TiTaCo2Si2 (Amm2) by PET-OMat-S (machine-learned potential) => volume of the unit cell 159.1 Å³, number of formula units Z 2
SrScAu2Ga2 (P-3m1, no. 164) by r2SCAN => volume of the unit cell (6 atoms) 129.7 Å³
V5B6 (Amm2, no. 38) by r2SCAN => unit-cell volume 189.6 Å³, number of atoms in the cell 22
FeCoAl2 (I4_1/amd, no. 141) by PBEsol => volume of the conventional unit cell 363.6 Å³, number of formula units Z 8, volume per atom 11.36 Å³
W3NbS4Te4 (Pm, no. 6) by PBE+D3(BJ) => cell volume V 259.5 Å³, number of atoms in the cell 12
TaSbO5 (Cc, no. 9) by r2SCAN => unit cell volume 330.1 Å³, number of formula units Z 4
Tl3Ga3SeS2Te3 (P1) by LDA => conventional cell volume (12 atoms) 319.2 Å³
Ni3Pb2S2 (R-3m) by PBEsol => unit cell volume (hexagonal axes, Z = 3) 361.2 Å³, volume per atom 17.20 Å³